Computed values

Formula	Symmetry	System	Functional	Tensile surface stress averaged over directions [N/m]
alpha-PdBi2	C2/m	(001) surface, ending in Bi over Bi and Pd	DFT-r2SCAN	0.5
monoclinic Pd2Se (310)	C2/c	PdSe termination above Pd	DFT-r2SCAN	-0.3
shandite-type In2Co3S2 (10-11)	-	half a plane of CoIn termination above S	DFT-r2SCAN	0.6
CuGa3As2Se2	P-4m2	(001) surface, ending in half a plane of Cu over Se	DFT-r2SCAN	-0.1
tetragonal SnNi2Zr2 (100)	P4/mbm	Zr termination above Ni	DFT-r2SCAN	0.8
monoclinic iron chromium sulfide (40-1)	C2/m	half a plane of Fe termination above S	DFT-r2SCAN	0.6
La2IrAgZn	P21/m	(10-1) surface, ending in LaAg over La	DFT-r2SCAN	0.5
CePd2As2	I4/mmm	(101) surface, ending in As over Pd	DFT-r2SCAN	1.0
orthorhombic CuYb (210)	Pnma	Cu termination above Yb	DFT-r2SCAN	0.3
C14 Mg2Er (10-10)	-	Er2Mg termination above 2 Mg	DFT-r2SCAN	0.5
monoclinic Hf2Te (20-1)	C2/m	Te termination above Hf and Hf	DFT-r2SCAN	-0.1
tetragonal Cd4MgS5 (210)	I-4	Cd4MgS5 termination above Cd4MgS5	r²SCAN+rVV10	0.1